formula	space group	functional	cell volume V (Z = 1) [Å³]
Re3MoO12	P4/mmm, #123	DFT (PBEsol)	214.7